With GGA-PBEsol, we obtain for tetragonal FeRhPdMn [I-4m2] (at 6 GPa) a volumetric strain of -3.055 %. With HSE, we obtain for trigonal Hf2TiSiC4 [P3m1] (at 8 GPa) a volumetric strain of -4.244 %. Calculations on tetragonal HgPbS2 [P-4m2] (at 0.5 GPa) with HSE yield a volumetric strain of -1.046 %. Calculations on HgGa2S2Se2 [C2] (at 3 GPa) with r²SCAN yield a volumetric strain of -6.176 %.